Computed values

Calculations on amorphous Al0.46Lu0.38Hf0.16O1.58 with r²SCAN+rVV10 (remark: a learned potential made the glass) yield a lattice vibrational entropy at room temperature of 2.26 k_B per atom and a ZPE of 74.2 meV/atom.
With r2SCAN, we obtain for Ca6ZnIn (I4/mmm) an energy above hull (E_hull) of 44 meV/atom, an energy of cohesion of 2.26 eV atom⁻¹, a DOS at the Fermi level of 0.65 per eV per atom, an unenhanced Sommerfeld coefficient γ of 12.24 mJ/(mol K²) and a calculated density of 2.52 g/cm3.
With PBEsol+DMFT, we obtain for Zr6RuGa2 (No. 189) a linear specific heat coefficient γ of 23.742 mJ/(mol K²).
Calculations on amorphous Y0.35Si0.3B0.27Al0.08O1.65 with r²SCAN+rVV10 (remark: a learned potential made the glass) yield a lattice vibrational entropy at room temperature of 1.89 k_B per atom and a ZPE of 94.9 meV/atom.